Task: estimate the GGA-PBEsol result for cubic hafnium pyrovanadate (Pa3̄, cubic).
Answer: unit cell volume 697.3 Å³ and number of atoms in the cell 40

Q: What does r²SCAN give for SmBS3 (Pna21)?
A: The unit cell volume (Z = 4) is 398.2 Å³ and the volume per atom is 19.91 Å³.

Task: estimate the r²SCAN result for Tl2ZnF4 (I4/mmm).
Answer: unit-cell volume (Z = 2) 234.0 Å³

Q: What does optPBE-vdW give for Al₂TaZn (I4̄m2, tetragonal)?
A: The volume of the unit cell (8 atoms) is 127.8 Å³.

Q: What does r²SCAN+rVV10 give for KTaS3 (P63mc)?
A: The unit cell volume is 248.0 Å³ and the number of atoms in the cell is 10.

Q: What does GGA-PBEsol give for Cu3TaSe4 (P-43m)?
A: The cell volume V is 175.8 Å³ and the number of formula units Z is 1.

Task: estimate the r²SCAN result for In₂O₅Pb₂ (Immm, orthorhombic).
Answer: unit cell volume (Z = 2) 442.1 Å³

Q: What does EAM (force field) give for FePt2Ni (P4/mmm)?
A: The unit cell volume is 50.82 Å³, the number of formula units Z is 1 and the volume per atom is 12.71 Å³.

Task: estimate the GGA-PBEsol result for Cu₆TaVZn₄ (I4/mmm, tetragonal).
Answer: unit cell volume (24 atoms) 303.6 Å³

Q: What does r²SCAN give for Sr2BeSi2O7 (P-421m)?
A: The unit cell volume (24 atoms) is 300.5 Å³ and the volume per atom is 12.52 Å³.

Q: What does PET-MAD-S 1.6 (machine-learned potential) give for AgAlY (P6̄2m, hexagonal)?
A: The unit cell volume (9 atoms) is 192.5 Å³.

Q: What does r²SCAN give for Al₄O₈Si (F4̄3m, cubic)?
A: The unit cell volume (Z = 4) is 479.4 Å³ and the volume per atom is 9.220 Å³.

Task: estimate the optB86b-vdW result for MoNbTe₄ (P6̄m2, hexagonal).
Answer: unit cell volume 154.6 Å³, number of formula units Z 1 and volume per atom 25.76 Å³

Q: What does r²SCAN+rVV10 give for CsS₂Sm (R3̄m, rhombohedral)?
A: The unit-cell volume (hexagonal axes, Z = 3) is 359.2 Å³ and the volume per atom is 29.93 Å³.

Q: What does r²SCAN give for Mg₃RuSc₄ (P4/mmm, tetragonal)?
A: The unit cell volume (8 atoms) is 174.2 Å³.

Task: estimate the DFT-LDA result for MoSTe (F4̄3m, cubic).
Answer: unit cell volume (48 atoms) 1021 Å³